With SCAN, we obtain for Rh<sub>3</sub>LiO<sub>6</sub> (C2/m) a cell volume of 226.4 Å³, a number of formula units Z of 2 and a volume per atom of 11.32 Å³.
Calculations on SnTe (P6<sub>3</sub>/mmc) with r2SCAN-L yield a cell volume of 132.6 Å³ and a number of formula units Z of 2.
Calculations on Pb3In2S6 (C2/m) with DFT-r2SCAN yield a cell volume (22 atoms) of 555.9 Å³.
With DFT-PBEsol, we obtain for CrTi2NbN4 (P2/m) a cell volume (8 atoms) of 75.13 Å³.
With DFT-r2SCAN, we obtain for AlRhSr (Cmcm) a cell volume of 262.9 Å³ and a number of formula units Z of 4.
Calculations on Ga3B3N4P2 (P3m1) with rev-vdW-DF2 yield a cell volume of 143.7 Å³, a number of atoms in the cell of 12 and a volume per atom of 11.97 Å³.
With DFT-r2SCAN, we obtain for AlInMgSiO<sub>6</sub> (R3) a cell volume (hexagonal axes, Z = 3) of 278.1 Å³.
With DFT-r2SCAN, we obtain for Al<sub>3</sub>Fe<sub>2</sub>NaO<sub>9</sub> (P-3) a cell volume (30 atoms) of 287.1 Å³ and a volume per atom of 9.570 Å³.
With DFT-PBEsol, we obtain for Bi<sub>2</sub>In<sub>2</sub>Li<sub>3</sub> (C2/m) a cell volume of 323.6 Å³ and a number of atoms in the cell of 14.
With DFT-r2SCAN, we obtain for CuRhSrH<sub>6</sub> (P312) a cell volume of 93.15 Å³ and a number of formula units Z of 1.
Calculations on Rh<sub>2</sub>Ir (I4<sub>1</sub>/amd) with DFT-r2SCAN yield a cell volume of 332.8 Å³, a number of atoms in the cell of 24 and a volume per atom of 13.87 Å³.
Calculations on AlB2-type ZrB<sub>2</sub> with DFT-PBEsol yield a cell volume of 30.23 Å³ and a number of atoms in the cell of 3.
With DFT-r2SCAN, we obtain for RuP<sub>4</sub>H<sub>4</sub> (C222<sub>1</sub>) a cell volume (Z = 4) of 432.4 Å³ and a volume per atom of 12.01 Å³.
Calculations on AlCuSe<sub>2</sub> (Pmn2<sub>1</sub>) with DFT-r2SCAN yield a cell volume (8 atoms) of 174.5 Å³.
Calculations on AuNi<sub>6</sub>Pt (P4/mmm) with DFT-PBEsol yield a cell volume (8 atoms) of 94.81 Å³.
Calculations on Cu<sub>2</sub>Si (P4/nmm) with PET-OMat-S (machine-learned potential) yield a cell volume of 77.45 Å³ and a number of atoms in the cell of 6.
Calculations on W<sub>2</sub>VCN<sub>2</sub> (P3m1) with DFT (LDA) yield a cell volume of 56.91 Å³ and a number of atoms in the cell of 6.
Calculations on AcSrO<sub>2</sub>I (Cmcm) with DFT-HSE06 yield a cell volume (20 atoms) of 521.0 Å³.
With DFT-r2SCAN, we obtain for AuPd<sub>3</sub>Lu (Cm) a cell volume (Z = 2) of 170.1 Å³.
Calculations on ZrTaNb2Ge2 (P4mm, tetragonal) with DFT-HSE06 yield a cell volume of 106.0 Å³ and a number of formula units Z of 1.
Calculations on Cu<sub>5</sub>Ni<sub>5</sub>Eu<sub>2</sub> (Pmmm) with PBE+U yield a cell volume (Z = 1) of 179.0 Å³ and a volume per atom of 14.92 Å³.
Calculations on SnGa<sub>7</sub> (I4/mmm) with DFT-r2SCAN yield a cell volume (Z = 2) of 308.8 Å³.
Calculations on CaC2-type BaO<sub>2</sub> with PET-OMat-S+D3(BJ) (machine-learned potential) yield a cell volume of 101.2 Å³ and a number of formula units Z of 2.
Calculations on WCoP<sub>2</sub> (P6<sub>3</sub>/mmc) with PET-OMat-S (machine-learned potential) yield a cell volume of 105.9 Å³ and a number of formula units Z of 2.